Computed values

Within r2SCAN+rVV10 shifted to the HSE06 gap, C4H10CuN2O4 (C2/m) is found to have a refractive index n (λ → ∞) of 1.62, an ion-clamped dielectric constant of 2.62, a n at 589 nm of 1.64, a long-wavelength Δn of 0.137, an optical anisotropy Δn (589 nm) of 0.145 and a V$_{d}$ of 46.
lanthanum yttrium oxide (LaYO$_{3}$) (C2) was studied in r2SCAN shifted to the HSE06 gap, where its refractive index n (λ → ∞) equals 1.92, its ion-clamped dielectric constant equals 3.70, its n at 589 nm equals 1.96, its long-wavelength Δn equals 0.005, its optical anisotropy Δn (589 nm) equals 0.005 and its V$_{d}$ equals 39.
Within r2SCAN+rVV10 shifted to the HSE06 gap, CsDyCdSe3 (Cmcm) is found to have a refractive index n (λ → ∞) of 2.32, an ion-clamped dielectric constant of 5.36, a n at 589 nm of 2.46, a long-wavelength Δn of 0.125, an optical anisotropy Δn (589 nm) of 0.162 and a V$_{d}$ of 12.
C12H8CdN2O4S (P-421m) was studied in r2SCAN+rVV10 shifted to the HSE06 gap, where its refractive index n (λ → ∞) equals 1.75, its ion-clamped dielectric constant equals 3.06, its n at 589 nm equals 1.81, its long-wavelength Δn equals 0.402, its optical anisotropy Δn (589 nm) equals 0.485 and its V$_{d}$ equals 16.